As3Ga4P [No. 42] by PET-OMAD-S (machine-learned potential) → unit-cell volume 704.3 Å³, number of formula units Z 4
La3Zn8 [No. 71] by DFT-PBE → unit-cell volume 486.0 Å³, number of atoms in the cell 22
InRu2Y3 [No. 123] by DFT-PBEsol → unit-cell volume (6 atoms) 127.3 Å³
Ru3Ni [Pmm2] by CHGNet 0.3.0 (machine-learned potential) → unit-cell volume 53.11 Å³, number of formula units Z 1, volume per atom 13.28 Å³